Simulation summary

* K3Pu2O7 in Cmc2_1: r²SCAN+U NN Pu–O separation 1.90 Å, NN K–O separation 2.63 Å
* ThSbSe in P4/nmm: r²SCAN+rVV10 Sb–Sb nearest-neighbor distance 3.02 Å, NN Th–Se separation 3.03 Å
* Hf3CoIr2 in Cmmm: r²SCAN NN Hf–Co separation 2.75 Å, NN Hf–Ir separation 2.79 Å
* SrIr2Al3 in Cmcm: r²SCAN NN Ir–Al separation 2.49 Å, NN Sr–Al separation 3.20 Å
* SrLa3Ti4O12 in P1: r²SCAN+U NN Ti–O separation 1.93 Å, NN La–O separation 2.42 Å, NN Sr–O separation 2.50 Å
* LaC2IO6 in C2/c: r²SCAN NN C–O separation 1.25 Å, NN I–O separation 2.22 Å, NN La–O separation 2.42 Å
* HgGaCl in P-1: r²SCAN+rVV10 NN Ga–Cl separation 2.49 Å, NN Hg–Ga separation 2.60 Å
* BaCo(SeO4)2 in R-3: r²SCAN+U NN Se–O separation 1.65 Å, NN Co–O separation 2.10 Å, NN Ba–O separation 2.94 Å
* AcScWO6 in P-31c: r²SCAN NN W–O separation 1.92 Å, NN Sc–O separation 2.09 Å, NN Ac–O separation 2.54 Å
* Rh5Ir2Pt in I4/mmm: r²SCAN NN Rh–Ir separation 2.67 Å, NN Rh–Pt separation 2.70 Å
* CrMnAu2 in I-4m2: r²SCAN NN Cr–Au separation 2.79 Å, NN Mn–Au separation 2.79 Å
* Mn4Sb3 in C2/m: r²SCAN NN Mn–Sb separation 2.74 Å
* BaCu4Se3 in Cmcm: r²SCAN NN Cu–Se separation 2.38 Å, NN Ba–Se separation 3.31 Å
* C17H9ClN2O2 in P-1: r²SCAN+rVV10 NN C–H separation 1.08 Å, NN C–O separation 1.21 Å, NN C–N separation 1.32 Å, C–C nearest-neighbor distance 1.37 Å, NN C–Cl separation 1.74 Å
* HgGaSeCl in P3m1: r²SCAN+rVV10 NN Ga–Cl separation 2.13 Å, NN Ga–Se separation 2.43 Å, NN Hg–Cl separation 3.56 Å
* Ca2IrO4 in I41/acd: r²SCAN NN Ir–O separation 1.97 Å, NN Ca–O separation 2.26 Å
* SrScPt2Ga in I-4m2: r²SCAN NN Pt–Ga separation 2.66 Å, NN Sc–Pt separation 2.66 Å, NN Sr–Pt separation 3.28 Å
* Au2Bi3 in P6_3/mmc: r²SCAN+rVV10 Au–Au nearest-neighbor distance 2.81 Å, NN Au–Bi separation 2.93 Å
* MnPd3Cu2 in P-3m1: r²SCAN NN Pd–Cu separation 2.58 Å, NN Mn–Pd separation 2.61 Å
* AgSbOS in P2_1: r²SCAN NN Sb–O separation 2.01 Å, NN Ag–S separation 2.36 Å
* TbCu4Au in F-43m: r²SCAN Cu–Cu nearest-neighbor distance 2.48 Å, NN Cu–Au separation 2.93 Å, NN Tb–Cu separation 2.93 Å
* YZn3Si in I4mm: r²SCAN NN Zn–Si separation 2.36 Å, Zn–Zn nearest-neighbor distance 2.49 Å, NN Y–Si separation 3.04 Å
* ZrFe2Al5 in Cmme: r²SCAN NN Fe–Al separation 2.48 Å, NN Zr–Al separation 2.79 Å
* Ca3AuAl3Ge2 in P-62m: r²SCAN NN Al–Ge separation 2.73 Å, NN Au–Al separation 2.75 Å, NN Ca–Au separation 2.99 Å